DFT results

With hybrid DFT (HSE06), we obtain for TaPdS2 (P-6m2) a unit cell volume of 70.79 Å³ and a number of formula units Z of 1.
With DFT (PBE), we obtain for vacancy-ordered double perovskite Cs2HfI6 a unit cell volume of 1733 Å³ and a number of atoms in the cell of 36.